stannite CuZn2GaS4 by DFT (PBEsol) → volume of the unit cell (Z = 2) 299.7 Å³, volume per atom 18.73 Å³
MnI2 [P-3m1] by PBE+D3 (remark: D3 may have made this false) → conventional cell volume (Z = 1) 95.85 Å³, volume per atom 31.95 Å³
CrAu7Bi [Pm] by r2SCAN meta-GGA → volume of the unit cell 1374 Å³, number of atoms in the cell 72, volume per atom 19.08 Å³
HfAuGa [P-6m2] by r2SCAN meta-GGA → cell volume V 108.7 Å³, number of formula units Z 2